{"compound": "spinel MnSc2Se4", "method": "GGA-PBE", "volume of the unit cell [Å³]": 1382, "number of atoms in the cell": 56, "volume per atom [Å³]": 24.67}
{"compound": "rock-salt AgF", "space_group": "Fm-3m", "method": "GGA-PBE", "volume of the unit cell [Å³]": 126.1, "number of atoms in the cell": 8}
{"compound": "trilithium vanadate (Li3VO4)", "space_group": "Pmn21", "method": "r²SCAN", "volume of the unit cell (16 atoms) [Å³]": 167.5}
{"compound": "MgV2Pd8", "space_group": "C2/m", "method": "r²SCAN", "volume of the unit cell (22 atoms) [Å³]": 326.7}